Calculated properties

Within r²SCAN, Sc₄Rh₇Ge₆ (Im-3m, No. 229) is found to have an unscreened plasma frequency of 2.85 eV, an rms band velocity at the Fermi level of 3.27 ×10⁵ m/s and a ρ·λ of 21.4 ×10⁻¹⁶ Ω m².

MgRh4Zn2Ga (P4/mmm) was studied in r²SCAN, where its unscreened plasma frequency equals 6.15 eV, its rms band velocity at the Fermi level equals 7.22 ×10⁵ m/s, its ρ·λ equals 9.80 ×10⁻¹⁶ Ω m², its ω_p,min equals 5.98 eV, its maximum plasma frequency equals 6.24 eV and its resistivity–mean free path product along the best axis equals 9.45 ×10⁻¹⁶ Ω m².

Within r²SCAN, Rb₂Cd₃ScF₁₂ (R-3m, No. 166) is found to have an unscreened plasma frequency of 0.43 eV, an rms band velocity at the Fermi level of 1.17 ×10⁵ m/s, a ρ·λ of 327 ×10⁻¹⁶ Ω m², an ω_p,min of 0.10 eV, a maximum plasma frequency of 0.53 eV and a resistivity–mean free path product along the best axis of 222 ×10⁻¹⁶ Ω m².

La₂RuAgN (P4/mmm, No. 123) was studied in r²SCAN, where its unscreened plasma frequency equals 4.06 eV, its rms band velocity at the Fermi level equals 6.01 ×10⁵ m/s, its ρ·λ equals 18.7 ×10⁻¹⁶ Ω m², its ω_p,min equals 3.94 eV, its maximum plasma frequency equals 4.28 eV and its resistivity–mean free path product along the best axis equals 18.6 ×10⁻¹⁶ Ω m².

Mg₂Pt₅GaB₂ (P4/mbm, No. 127) was studied in r²SCAN, where its unscreened plasma frequency equals 4.73 eV, its rms band velocity at the Fermi level equals 6.12 ×10⁵ m/s, its ρ·λ equals 15.1 ×10⁻¹⁶ Ω m², its ω_p,min equals 3.38 eV, its maximum plasma frequency equals 6.66 eV and its resistivity–mean free path product along the best axis equals 8.48 ×10⁻¹⁶ Ω m².

AlHf3N2 (P63/mmc) was studied in r²SCAN, where its unscreened plasma frequency equals 2.94 eV, its rms band velocity at the Fermi level equals 4.07 ×10⁵ m/s, its ρ·λ equals 24.7 ×10⁻¹⁶ Ω m², its ω_p,min equals 2.68 eV, its maximum plasma frequency equals 3.06 eV and its resistivity–mean free path product along the best axis equals 21.4 ×10⁻¹⁶ Ω m².

Ba2Au3GaSb4 (P-4m2) was studied in r²SCAN+rVV10, where its unscreened plasma frequency equals 4.67 eV, its rms band velocity at the Fermi level equals 9.33 ×10⁵ m/s, its ρ·λ equals 22.1 ×10⁻¹⁶ Ω m², its ω_p,min equals 1.43 eV, its maximum plasma frequency equals 5.63 eV and its resistivity–mean free path product along the best axis equals 15.5 ×10⁻¹⁶ Ω m².

Pd₆Cu₂Au (Fmmm, No. 69) was studied in r²SCAN, where its unscreened plasma frequency equals 5.81 eV, its rms band velocity at the Fermi level equals 4.67 ×10⁵ m/s, its ρ·λ equals 8.49 ×10⁻¹⁶ Ω m², its ω_p,min equals 5.54 eV, its maximum plasma frequency equals 6.10 eV and its resistivity–mean free path product along the best axis equals 7.40 ×10⁻¹⁶ Ω m².

MgAgZnAl (F-43m, No. 216) was studied in r²SCAN, where its unscreened plasma frequency equals 7.62 eV, its rms band velocity at the Fermi level equals 11.3 ×10⁵ m/s and its ρ·λ equals 9.96 ×10⁻¹⁶ Ω m².

Within r²SCAN, NbV₆Mo (Amm2, No. 38) is found to have an unscreened plasma frequency of 4.09 eV, an rms band velocity at the Fermi level of 2.65 ×10⁵ m/s, a ρ·λ of 8.54 ×10⁻¹⁶ Ω m², an ω_p,min of 2.98 eV, a maximum plasma frequency of 5.42 eV and a resistivity–mean free path product along the best axis of 5.14 ×10⁻¹⁶ Ω m².

Ti₃CN₂ (Immm, No. 71) was studied in r²SCAN, where its unscreened plasma frequency equals 6.26 eV, its rms band velocity at the Fermi level equals 6.34 ×10⁵ m/s, its ρ·λ equals 8.33 ×10⁻¹⁶ Ω m², its ω_p,min equals 5.44 eV, its maximum plasma frequency equals 6.94 eV and its resistivity–mean free path product along the best axis equals 7.21 ×10⁻¹⁶ Ω m².

Within r²SCAN, MnPa₂SeS₄ (C2/m, No. 12) is found to have an unscreened plasma frequency of 0.52 eV, an rms band velocity at the Fermi level of 1.55 ×10⁵ m/s, a ρ·λ of 294 ×10⁻¹⁶ Ω m², an ω_p,min of 0.15 eV, a maximum plasma frequency of 0.64 eV and a resistivity–mean free path product along the best axis of 191 ×10⁻¹⁶ Ω m².

Within r²SCAN, La₆CoRhIn₂ (P-1, No. 2) is found to have an unscreened plasma frequency of 2.59 eV, an rms band velocity at the Fermi level of 3.05 ×10⁵ m/s, a ρ·λ of 24.1 ×10⁻¹⁶ Ω m², an ω_p,min of 2.47 eV, a maximum plasma frequency of 2.77 eV and a resistivity–mean free path product along the best axis of 21.0 ×10⁻¹⁶ Ω m².

C15 ThOs₂ was studied in r²SCAN, where its unscreened plasma frequency equals 2.74 eV, its rms band velocity at the Fermi level equals 2.52 ×10⁵ m/s and its ρ·λ equals 18.8 ×10⁻¹⁶ Ω m².

Rh₂Bi₃ (P6₃/mmc, No. 194) was studied in r²SCAN, where its unscreened plasma frequency equals 4.46 eV, its rms band velocity at the Fermi level equals 5.62 ×10⁵ m/s, its ρ·λ equals 14.7 ×10⁻¹⁶ Ω m², its ω_p,min equals 4.11 eV, its maximum plasma frequency equals 4.63 eV and its resistivity–mean free path product along the best axis equals 13.7 ×10⁻¹⁶ Ω m².

Within r²SCAN, TaRhIrGa (I-4m2, No. 119) is found to have an unscreened plasma frequency of 2.64 eV, an rms band velocity at the Fermi level of 4.49 ×10⁵ m/s, a ρ·λ of 38.3 ×10⁻¹⁶ Ω m², an ω_p,min of 1.75 eV, a maximum plasma frequency of 3.85 eV and a resistivity–mean free path product along the best axis of 19.7 ×10⁻¹⁶ Ω m².